DFT results

Q: What does r2SCAN meta-GGA give for a (001) slab of orthorhombic WCs2O4 (Pnma, orthorhombic) (O termination above CsWO)?
A: The displacement of surface oxygen atoms away from the middle of the slab is -0.79 Å.

Task: estimate the r2SCAN+U result for a (10-1) slab of monoclinic CoB2S4O16 (P21/c, monoclinic) (O (out of 3 O) termination above O, S, half a plane of O, O, S, BO, 2 O (out of 3 O) and Co).
Answer: displacement of surface oxygen atoms away from the middle of the slab -0.15 Å

Task: estimate the r2SCAN+rVV10 result for the (20-1) surface of Zr3Te4 (C2/m) (ending in Te over Te and Zr).
Answer: displacement of surface tellurium atoms away from the middle of the slab -0.01 Å

Task: estimate the r2SCAN meta-GGA result for a (100) slab of cubic Hg4Pt (Im-3m, cubic) (half a plane of Pt termination above 4 Hg).
Answer: displacement of surface platinum atoms away from the middle of the slab -0.27 Å

Task: estimate the r2SCAN+rVV10 result for the (110) surface of Ba2ZnBi2 (Ibam) (ending in Ba over Bi).
Answer: displacement of surface barium atoms away from the middle of the slab -0.19 Å

Q: What does r2SCAN meta-GGA give for the (001) surface of Rh6Zn5Si (Immm) (ending in Zn over Rh2Zn)?
A: The displacement of surface zinc atoms away from the middle of the slab is 0.08 Å.

Q: What does r2SCAN meta-GGA give for a (110) slab of monoclinic MoYN3 (C2/c, monoclinic) (half a plane of N termination above Y)?
A: The displacement of surface nitrogen atoms away from the middle of the slab is -0.11 Å.

Task: estimate the r2SCAN meta-GGA result for a (10-1) slab of monoclinic CsSiP2O7F (P21, monoclinic) (F termination above Si, O and CsO2).
Answer: displacement of surface fluorine atoms away from the middle of the slab 0.14 Å

Q: What does r2SCAN meta-GGA give for a (011) slab of orthorhombic Nb2Te3O11 (P21212, orthorhombic) (O (out of TeO2) termination above O, O, Te, O, TeO (out of TeO2) and O)?
A: The displacement of surface oxygen atoms away from the middle of the slab is 0.74 Å.

Q: What does r2SCAN meta-GGA give for a (001) slab of monoclinic LaBaBS4 (P21/m, monoclinic) (Ba termination above S)?
A: The displacement of surface barium atoms away from the middle of the slab is -0.36 Å.

Task: estimate the r2SCAN meta-GGA result for a (100) slab of monoclinic ZnAgIrLa2 (P21/m, monoclinic) (Zn termination above Ag).
Answer: displacement of surface zinc atoms away from the middle of the slab -0.22 Å

Task: estimate the r2SCAN meta-GGA result for a (110) slab of B2 PdZr (Pm-3m, cubic) (PdZr termination above PdZr).
Answer: displacement of surface zirconium atoms away from the middle of the slab 0.12 Å and displacement of surface palladium atoms away from the middle of the slab -0.21 Å

Q: What does r2SCAN meta-GGA give for a (001) slab of orthorhombic Ga2RhSc (Cmcm, orthorhombic) (Ga termination above ScRh)?
A: The displacement of surface gallium atoms away from the middle of the slab is 0.01 Å.

Q: What does r2SCAN meta-GGA give for a (10-11) slab of rhombohedral Ni7Ca3B2 (R-3m, rhombohedral) (half a plane of Ca termination above Ni, Ca and B)?
A: The displacement of surface calcium atoms away from the middle of the slab is -0.04 Å.

Task: estimate the r2SCAN meta-GGA result for a (10-1) slab of monoclinic Cd2Cu2Ba2S5 (C2/m, monoclinic) (Cd termination above S).
Answer: displacement of surface cadmium atoms away from the middle of the slab -0.50 Å

Task: estimate the r2SCAN meta-GGA result for a (100) slab of tetragonal Al2Au2Sr (P4/nmm, tetragonal) (Al2Au2Sr termination above Al2Au2Sr).
Answer: displacement of surface strontium atoms away from the middle of the slab 0.01 Å and displacement of surface gold atoms away from the middle of the slab -0.13 Å

Task: estimate the r2SCAN meta-GGA result for the (102) surface of DyCuAs2 (P4/nmm) (ending in CuAs over Dy).
Answer: displacement of surface copper atoms away from the middle of the slab -0.35 Å and displacement of surface arsenic atoms away from the middle of the slab 0.01 Å

Q: What does r2SCAN meta-GGA give for a (01-12) slab of rhombohedral NiCo3Y2 (R-3m, rhombohedral) (half a plane of CoNi termination above Y)?
A: The displacement of surface nickel atoms away from the middle of the slab is -0.34 Å and the displacement of surface cobalt atoms away from the middle of the slab is -0.32 Å.

Q: What does r2SCAN meta-GGA give for a (110) slab of orthorhombic Ga2PdTb (Cmcm, orthorhombic) (Tb termination above Pd)?
A: The displacement of surface terbium atoms away from the middle of the slab is -0.24 Å.

Q: What does r2SCAN+rVV10 give for a (001) slab of tetragonal MgAg2GeTe4 (I-42m, tetragonal) (half a plane of Ag termination above 2 Te)?
A: The displacement of surface silver atoms away from the middle of the slab is -1.31 Å.

Task: estimate the r2SCAN+rVV10 result for a (01-1) slab of triclinic C18H10N4O4Zn (P-1, triclinic) (half a plane of C termination above H).
Answer: displacement of surface carbon atoms away from the middle of the slab -0.38 Å

Task: estimate the r2SCAN meta-GGA result for a (111) slab of α-Sn (Fd-3m, cubic) (Sn termination above Sn).
Answer: displacement of surface tin atoms away from the middle of the slab 0.04 Å

Q: What does r2SCAN meta-GGA give for a (100) slab of monoclinic WY2O6 (half a plane of YO2 termination above O)?
A: The displacement of surface yttrium atoms away from the middle of the slab is -0.41 Å and the displacement of surface oxygen atoms away from the middle of the slab is 0.05 Å.

Q: What does r2SCAN+rVV10 give for a (102) slab of triclinic C6H6CdN10O2S (P-1, triclinic) (N termination above C2H2N)?
A: The displacement of surface nitrogen atoms away from the middle of the slab is -1.03 Å.